DFT results

Mg<sub>4</sub>Ag<sub>5</sub>PdSn<sub>2</sub> [Cm, no. 8]
functional: PET-MAD-S 1.6 (machine-learned potential)
cell volume V: 439.0 Å³
number of atoms in the cell: 24
volume per atom: 18.29 Å³

2H-SiGe
functional: PET-MAD-S 1.6 (machine-learned potential)
cell volume V: 85.60 Å³
number of atoms in the cell: 4

ZnNi12O6(OH)10F4 [Cm]
functional: r2SCAN+U
cell volume V (86 atoms): 737.9 Å³
volume per atom: 8.580 Å³

CsK<sub>3</sub>Li<sub>2</sub>La<sub>2</sub>Cl<sub>12</sub> [P-4m2, no. 115]
functional: PET-OMat-S (machine-learned potential)
cell volume V: 611.8 Å³
number of formula units Z: 1
volume per atom: 30.59 Å³

Cs<sub>3</sub>NaSn<sub>4</sub> [Cmcm, no. 63]
functional: GGA-PBE
cell volume V (32 atoms): 1612 Å³

SmZrN2 [R-3m]
functional: GGA-PBEsol
cell volume V (hexagonal axes, 24 atoms): 324.5 Å³
volume per atom: 13.52 Å³

anatase TiO<sub>2</sub> [I4<sub>1</sub>/amd, no. 141]
functional: PW91
cell volume V (Z = 4): 140.1 Å³

KTlAg<sub>4</sub>Nb<sub>2</sub>S<sub>8</sub> [Pm, no. 6]
functional: HSE
cell volume V: 473.0 Å³
number of atoms in the cell: 16

BaTiAs2O8 [P-3m1]
functional: HSE
cell volume V (12 atoms): 184.9 Å³
volume per atom: 15.41 Å³

Ba2ZrTiO6 [P4mm]
functional: GGA-PBE
cell volume V (10 atoms): 141.0 Å³
volume per atom: 14.10 Å³

K4Np3PuSe8 [R-3m]
functional: r2SCAN+rVV10
cell volume V (hexagonal axes): 1450 Å³
number of atoms in the cell: 48

Sr<sub>2</sub>WO<sub>5</sub> [Pnma, no. 62]
functional: PET-OMat-S (machine-learned potential)
cell volume V (32 atoms): 460.9 Å³

Mg2Ge2BiSb3 [C2]
functional: r²SCAN
cell volume V: 513.7 Å³
number of formula units Z: 2

La2Pd4As3P [Amm2]
functional: SevenNet-0 (machine-learned potential)
cell volume V: 390.1 Å³
number of atoms in the cell: 20

BaSrLaTaO6 [R3]
functional: r²SCAN
cell volume V (hexagonal axes, 30 atoms): 472.4 Å³
volume per atom: 15.75 Å³

CeOs2 [Fd-3m]
functional: GGA-PBE
cell volume V: 443.8 Å³
number of formula units Z: 8
volume per atom: 18.49 Å³

ScH<sub>2</sub>Cl [P-3m1, no. 164]
functional: r²SCAN
cell volume V: 99.04 Å³
number of formula units Z: 2
volume per atom: 12.38 Å³

Sr<sub>4</sub>Al<sub>2</sub>PN [Amm2, no. 38]
functional: r²SCAN
cell volume V: 469.8 Å³
number of atoms in the cell: 16

Fe5B2Ge [I4/mcm]
functional: r²SCAN
cell volume V (Z = 4): 328.7 Å³

Li<sub>5</sub>PS<sub>4</sub>Cl<sub>2</sub> [Amm2, no. 38]
functional: MACE-MPA-0 (machine-learned potential)
cell volume V: 459.2 Å³
number of formula units Z: 2
volume per atom: 19.13 Å³

Sr<sub>2</sub>CaAg [P4mm, no. 99]
functional: MS-B86bl
cell volume V: 163.4 Å³
number of atoms in the cell: 4

Ga<sub>3</sub>Al<sub>2</sub>Sb<sub>2</sub>As<sub>3</sub> [R3m, no. 160]
functional: GGA-PBE
cell volume V (hexagonal axes): 791.9 Å³
number of atoms in the cell: 30

ScAu8Al2 [C2/m]
functional: r²SCAN
cell volume V (22 atoms): 376.2 Å³

L12 Pt<sub>3</sub>Pb [Pm-3m, no. 221]
functional: r2SCAN+rVV10
cell volume V: 68.17 Å³
number of formula units Z: 1
volume per atom: 17.04 Å³

SrAu<sub>3</sub>Ge [I4mm, no. 107]
functional: r²SCAN
cell volume V: 222.7 Å³
number of atoms in the cell: 10

SrTi<sub>3</sub>(BO<sub>3</sub>)<sub>4</sub> [C2, no. 5]
functional: r2SCAN+U
cell volume V: 420.4 Å³
number of formula units Z: 2

cubic Heusler Mn<sub>3</sub>Ge [Fm-3m, no. 225]
functional: r²SCAN
remark: doubtful
cell volume V (Z = 4): 206.1 Å³

Ag<sub>4</sub>CuAl<sub>5</sub> [P-6m2, no. 187]
functional: r²SCAN
cell volume V (10 atoms): 157.9 Å³
volume per atom: 15.79 Å³

In2PtAg [P4/mmm]
functional: r²SCAN
cell volume V (4 atoms): 74.60 Å³

Ca<sub>2</sub>Pd<sub>4</sub>GeSb<sub>3</sub> [P-4m2, no. 115]
functional: r²SCAN
cell volume V: 216.3 Å³
number of formula units Z: 1
volume per atom: 21.63 Å³

CdHg<sub>3</sub>S<sub>4</sub> [R3m, no. 160]
functional: r²SCAN
cell volume V (hexagonal axes): 623.7 Å³
number of formula units Z: 3
volume per atom: 25.99 Å³

Tm3Pd4Ge4 [Immm]
functional: GGA-PBE
cell volume V: 407.9 Å³
number of atoms in the cell: 22